First-principles data

| Crystal | Space group | Theory | Result |
|---|---|---|---|
| LiCeF4 | I4_1/a | HSE06 | computed direct gap Eg^dir 4.75 eV |
| Li2HgS2 | I4/mmm | HSE06 | computed direct gap Eg,dir 1.837 eV |
| ScTaIr2Sb2 | Pmn21 | HSE06 with spin–orbit coupling | relaxation-time-normalized electrical conductivity of the undoped crystal parallel to the a axis at 600 K 0.00012 ×10¹⁸ per Ω m s; relaxation-time-normalized electrical conductivity of the undoped crystal parallel to the a axis at 900 K 0.0080 ×10¹⁸ per Ω m s; b-axis electrical conductivity per relaxation time σ/τ of the undoped material at 600 K 2.7e-05 ×10¹⁸ per Ω m s; b-axis electrical conductivity per relaxation time σ/τ of the undoped material at 900 K 0.0017 ×10¹⁸ per Ω m s; c-axis electrical conductivity per relaxation time σ/τ of the undoped material at 600 K 9.3e-05 ×10¹⁸ per Ω m s; c-axis electrical conductivity per relaxation time σ/τ of the undoped material at 900 K 0.0063 ×10¹⁸ per Ω m s |
| SmRhH6 | R-3m | r2SCAN | principal component of the electric field gradient at the rhodium site -1.08 ×10²¹ V/m²; asymmetry parameter of the electric field gradient at Rh 0.00; principal component of the electric field gradient at the hydrogen site 1.06 ×10²¹ V/m²; asymmetry parameter of the electric field gradient at H 0.33; absolute value of the nuclear quadrupole coupling constant of hydrogen 0.074 MHz; highest nuclear quadrupole resonance frequency of hydrogen 0.061 MHz |